La₂NiPd₄Ga₃ (#115) was studied in r2SCAN, where its reflectance (450 nm) equals 49 %, its reflectance (550 nm) equals 56 %, its reflectance (633 nm) equals 64 % and its reflectance (650 nm) equals 65 %.
LaPd4Ga8 (I4/mmm) was studied in r2SCAN, where its reflectance (450 nm) equals 55 %, its reflectance (550 nm) equals 62 %, its reflectance (633 nm) equals 62 % and its reflectance (650 nm) equals 62 %.
Within r2SCAN, HfPd₅Cu₂ (#139) is found to have a reflectance (450 nm) of 61 %, a reflectance (550 nm) of 61 %, a reflectance (633 nm) of 59 % and a reflectance (650 nm) of 60 %.
Within r2SCAN+rVV10, As4Te3 (R-3m) is found to have a reflectance (450 nm) of 81 %, a reflectance (550 nm) of 80 %, a reflectance (633 nm) of 76 % and a reflectance (650 nm) of 76 %.